HfNi5 (Cmmm)
functional: PBEsol+DMFT
calculated bandgap: 0.00 eV